Computed values

crystal & method & lowest optical phonon at the zone centre (negative if imaginary) [cm⁻¹] \\
\hline
L12 Pd3Lu & DFT-LDA & 120.7 \\